First-principles data

Formula & Symmetry & Theory & Compression modulus [GPa] \\
\hline
hexagonal KGaSi & P6$_3$/mmc & r2SCAN+rVV10 & 38 \\